Simulation summary

| Crystal | Space group | Method | Remark | Result |
|---|---|---|---|---|
| NdRhIn5 | No. 123 | r²SCAN | - | states at the Fermi level 0.26 per eV per atom |
| WMoRu2 | P4/mmm | HSE06 | - | bulk modulus 326 GPa |
| RaGeF6 | No. 148 | r²SCAN shifted to the HSE06 gap | - | refractive index at long wavelengths 1.50; electronic permittivity 2.25; refractive index at 589 nm 1.51; birefringence at long wavelengths 0.016; birefringence at 589 nm 0.016; Abbe number 110 |
| BaTiRuP2 | No. 119 | r²SCAN | - | states at the Fermi level 0.51 per eV per atom |
| Cs3SmF6 | No. 12 | HSE06 | 4f levels left out | calculated least direct gap 8.02 eV |
| UCo2Ge2 | No. 139 | r²SCAN | - | net magnetic moment 0.1 μB/atom |
| Eu2PdSi3 | No. 191 | r²SCAN | without LO-TO splitting | highest zone-center phonon frequency 430 cm-1 |
| MnNiPdGa | F-43m | r²SCAN | - | reflectance (450 nm) 45 %; reflectance (550 nm) 45 %; reflectance (633 nm) 48 %; reflectance (650 nm) 49 % |